{"compound": "open-framework Si (Si24)", "space_group": "Cmcm", "method": "Stillinger-Weber (force field)", "volume of the unit cell (24 atoms) [Å³]": 530.3}